Task: estimate the DFT-r2SCAN result for Hf₂VFe₃(0001) surface [R3̄m] (Hf termination above V).
Answer: vacuum work function 3.93 eV

Task: estimate the r²SCAN+rVV10 result for rock-salt mercury oxide(100) surface.
Answer: vacuum work function 5.21 eV

Q: What does DFT-r2SCAN give for Mn₅Ir(110) surface [Cmmm]?
A: The vacuum work function is 3.70 eV.

Q: What does DFT-PBEsol give for TaPtAs(101) surface [Pnma]?
A: The vacuum work function is 4.66 eV.

Q: What does DFT-r2SCAN give for Ti₂V₃N₅(201) surface [C2/m]?
A: The vacuum work function is 3.52 eV.

Q: What does DFT-r2SCAN give for Cs₂Au₃Zn₃(011̄8) surface [R3̄m]?
A: The vacuum work function is 2.67 eV.

Q: What does DFT-r2SCAN give for YPt₂Cu(100) surface [I4/mmm] (6.1 Å film)?
A: The vacuum work function is 3.78 eV.

Task: estimate the r²SCAN+rVV10 result for Sc₂ZrN(010) surface [Immm].
Answer: vacuum work function 3.05 eV

Task: estimate the DFT-r2SCAN result for a (001) slab of dicobalt boride (Co₂B) [Pnma] (Co termination above B).
Answer: vacuum work function 4.67 eV

Q: What does DFT-r2SCAN give for Sc₄BS₃(100) surface [I4/mmm]?
A: The vacuum work function is 3.24 eV.

Task: estimate the DFT-PBEsol result for LaScCo₂C₂(100) surface [P2₁] (no spin).
Answer: vacuum work function 2.21 eV

Q: What does DFT-HSE06 give for SrAgCu(112̄0) surface [P6̄m2] (6.7 Å film) (remark: doubtful)?
A: The vacuum work function is 3.21 eV.

Task: estimate the DFT-r2SCAN result for NbAg₂(101̄2) surface [P6/mmm].
Answer: vacuum work function 4.22 eV

Q: What does r²SCAN+rVV10 give for niobium trisulphide-HP(100) surface [P2₁/m] (S termination above S, Nb, S, S, S, S and Nb)?
A: The vacuum work function is 4.71 eV.

Q: What does SG4 give for ZrTi₄Ir(010) surface [C2/m] (9.0 Å film)?
A: The vacuum work function is 4.09 eV.

Task: estimate the DFT-r2SCAN result for the (101) surface of Ba3IrO7 [P4/mbm] (ending in BaO over O).
Answer: vacuum work function 4.71 eV